Computed values

At the DFT (r2SCAN) level, TcPaSiH2 in Cmcm shows a C_abs/V of a small sphere in water (400–700 nm) of 16 μm²/μm³ and a C_abs/V of a small sphere in water (700–1350 nm) of 4.8 μm²/μm³. At the r2SCAN+U level, W8ZrLu7O32 in P1 shows a maximum local magnetic moment of 0.83 Bohr magnetons, a magnetization of 0.10 T and an energy change from FM to the most stable non-FM ordering of -3 meV per magnetic atom. According to hybrid DFT (HSE06), N on O's site next to Si on Al's site in α-Al2O3 in R-3c has a metastable ε(0/-) − Ev of 7.76 eV, a metastable Ec − ε(0/-) of 0.35 eV, a metastable ε(-/2-) − Ev of 6.81 eV and a metastable Ec − ε(-/2-) of 1.30 eV. According to DFT (r2SCAN), Zn2PdZr in Cmcm has a Zr 4d PDOS at EF (states/eV/Zr atom) of 1.70, a Pd 4d PDOS at EF (states/eV/Pd atom) of 0.22 and a Zn 3d PDOS at EF (states/eV/Zn atom) of 0.019. According to DFT (r2SCAN), Sn3PS4F3 in R3 has a largest linear electro-optic coefficient of 10.4 pm/V, a largest EO figure of merit n³r of 95.2 pm/V and a largest electro-optic n³r normalised to the permittivity along the field of 7.19 pm/V. At the DFT (r2SCAN) level, the (110) surface plane of MoTaC in P4/nmm (terminated by MoTaC over MoTaC) shows a surface energy per unit area of 2.24 J m-2. At the r2SCAN+rVV10 level, InRhBa2 in Cm shows a principal component of the electric field gradient at the rhodium site of -8.41 ×10²¹ V/m², a ηQ(Rh) of 1, a principal component of the electric field gradient at the indium site of 17.6 ×10²¹ V/m², a ηQ(In) of 0.82, an absolute value of the nuclear quadrupole coupling constant of indium of 329 MHz and a highest-frequency In NQR line of 51.7 MHz. At the r2SCAN with HSE06 band edges level, the interface between Ni2Ga3 and InAlAs2(001) (remark: this method failed its lab check) shows an n-type Schottky barrier of 0.60 eV and a p-type Schottky barrier of 0.76 eV. At the DFT (r2SCAN) level, FeMnCaC2 in I-4m2 shows a magnetic moment of 0.54 Bohr magnetons per atom. At the r2SCAN+rVV10 level, a Nb2CS2 contact to ML SnS shows an unrelaxed work of adhesion of 0.408 J m-2, an equilibrium interlayer distance deq of 2.996 Å, a contact work function of 5.797 eV and a VL shift on addition of the two-dimensional layer of -0.877 eV. According to r2SCAN with HSE06 band edges, WP2 on BP(110) (remark: this method failed its lab check) has an n-type Schottky barrier of 0.93 eV and a p-type Schottky barrier of 1.01 eV. At the hybrid DFT (HSE06) level, Ag3CaTe3 in R-3 shows a calculated band gap with SOC of 0.00 eV. At the DFT (r2SCAN) level, K3NpO4(OH)2·2H2O in P21/c (at 300 K) shows a median group velocity of heat-carrying phonons of 1.9 km s⁻¹ and a median relaxation time of heat-carrying phonons of 4.2 ps. At the DFT (r2SCAN) level, Ir2RhV3 in P4/mmm shows a nearest-neighbour bond length d(V–Ir) of 2.63 Å and a nearest-neighbour bond length d(V–Rh) of 2.66 Å. According to r2SCAN+U, FeAgRbF6 in Pnma has a calculated minimum direct band gap of 0.94 eV. At the DFT (r2SCAN) level, CsH3P2O7·H2O in P-1 shows a max. polar LO freq. of 3738 cm^-1.